Within DFT-PBE, ZrBe2H in P-6m2 is found to have a total moment μ_tot of 0.00 μB per formula unit.
LiFeVO4 in Cmcm, orthorhombic was studied in DFT-r2SCAN (remark: other calculations of this phase find no net moment), where its total moment μ_tot equals 4.00 μB per formula unit.
Within DFT-r2SCAN, W3B2 in Cmmm, orthorhombic is found to have a total moment μ_tot of 0.00 μB per formula unit.
LiSr2IrO6 in I4/m, tetragonal was studied in DFT-PBE, where its total moment μ_tot equals 0.00 μB per formula unit.
Ba3V2O7 in I4/mmm, tetragonal was studied in r2SCAN+U, where its total moment μ_tot equals 0.00 μB per formula unit.
Within DFT-r2SCAN, NaSrP in P-62m, hexagonal is found to have a total moment μ_tot of 0.00 μB per formula unit.
FeCr2Cl6 in Pnnm, orthorhombic was studied in r2SCAN+U+rVV10, where its total moment μ_tot equals 4.00 μB per formula unit.
K3CeSb2S8 in P21/c, monoclinic was studied in MVS (remark: another spin order may be lower), where its total moment μ_tot equals 0.99 μB per formula unit.